| Crystal | Symmetry | Method | States at the Fermi level [per eV per atom] |
|---|---|---|---|
| Ag3Au13 | Amm2, #38 | DFT-r2SCAN | 0.24 |
| Y4RuPd3 | P4/mmm, #123 | DFT-r2SCAN | 0.43 |